With SevenNet-0 (machine-learned potential), we obtain for orthorhombic Fe2CoMnNi4 in Pmmm, no. 47 a conventional cell volume (Z = 1) of 90.44 Å³.
Calculations on orthorhombic Ca2Au in Cmce, no. 64 with HISS yield a volume of the conventional unit cell of 419.5 Å³ and a number of atoms in the cell of 12.
Calculations on tetragonal potassium metagallate in I-42d, no. 122 with r²SCAN yield a cell volume of 241.1 Å³, a number of formula units Z of 4 and a volume per atom of 15.07 Å³.
With GGA-PBEsol, we obtain for Cs3AgH4 in Imm2 a unit-cell volume of 386.3 Å³ and a number of atoms in the cell of 16.
With r²SCAN, we obtain for Tl2NiPt3Se6 in P-3m1 a unit cell volume of 274.3 Å³, a number of formula units Z of 1 and a volume per atom of 22.86 Å³.
Calculations on tetragonal CaMg3Te4 in I-42m, no. 121 with HSEsol yield a volume of the unit cell (Z = 2) of 567.8 Å³.
With GGA-PBEsol, we obtain for cubic antiperovskite Mg3NSb a unit cell volume of 81.69 Å³ and a number of atoms in the cell of 5.
Calculations on rhombohedral CdAl in R-3m, no. 166 with r²SCAN yield a volume of the conventional unit cell (hexagonal axes) of 116.3 Å³, a number of atoms in the cell of 6 and a volume per atom of 19.39 Å³.
With HSE, we obtain for Al4P3Sb in Pmm2 a conventional cell volume (8 atoms) of 179.5 Å³.
With GFN1-xTB (tight binding), we obtain for tetragonal GeSi4C5 in I-4m2, no. 119 a unit cell volume of 229.2 Å³ and a number of formula units Z of 2.
With MACE-MPA-0 (machine-learned potential), we obtain for monoclinic Hf3GeO8 in P2/m, no. 10 a volume of the unit cell of 143.5 Å³, a number of formula units Z of 1 and a volume per atom of 11.96 Å³.
With r²SCAN, we obtain for cubic BaScO3 in Pm-3m, no. 221 a unit cell volume (Z = 1) of 72.90 Å³.
With MS-PBEl, we obtain for monoclinic Ag2Al2S3Te in C2, no. 5 a unit cell volume of 379.5 Å³ and a number of atoms in the cell of 16.
Calculations on CaZr2N3 in P-3m1 with r²SCAN yield a volume of the unit cell of 76.86 Å³ and a number of formula units Z of 1.
With r²SCAN, we obtain for cubic RhSn in P2_13, no. 198 a conventional cell volume of 136.9 Å³ and a number of atoms in the cell of 8.
With HSE, we obtain for ScNi5 in F-43m a unit-cell volume (24 atoms) of 290.5 Å³.
Calculations on orthorhombic Zr2Fe2Al in Immm, no. 71 with EAM (force field) yield a unit cell volume of 166.1 Å³, a number of atoms in the cell of 10 and a volume per atom of 16.61 Å³.
With MACE-MPA-0+D3(BJ) (machine-learned potential), we obtain for Sr2ZrHfO6 in I4/m a unit-cell volume of 278.6 Å³ and a number of formula units Z of 2.
With PET-OMat-S (machine-learned potential), we obtain for monoclinic InGaAl2Sb4 in Cm, no. 8 a cell volume V of 506.2 Å³ and a number of formula units Z of 2.
Calculations on monoclinic Na3Pu2SbSe6 in C2/m, no. 12 with r²SCAN+rVV10 yield a volume of the unit cell of 626.4 Å³ and a number of atoms in the cell of 24.
Calculations on rhombohedral KCu4Sb2 in R-3m, no. 166 with r²SCAN+rVV10 yield a cell volume V (hexagonal axes) of 424.8 Å³ and a number of formula units Z of 3.
Calculations on CaIn2TiO6 in R3 with LDA+U yield a volume of the unit cell (hexagonal axes) of 366.4 Å³ and a number of atoms in the cell of 30.
With GFN1-xTB (tight binding), we obtain for monoclinic InGa3P4 in Pm, no. 6 a unit-cell volume of 185.3 Å³ and a number of atoms in the cell of 8.
With SevenNet-0 (machine-learned potential), we obtain for orthorhombic WTiO4 in Cmmm, no. 65 (remark: doubtful: it relaxed to a cell whose proportions differ from the given one's by over 8%) a unit cell volume (12 atoms) of 138.7 Å³.